{"compound": "CeMnSi", "space_group": "P4/nmm", "method": "r²SCAN", "DOS(EF) [per eV per atom]": 0.36}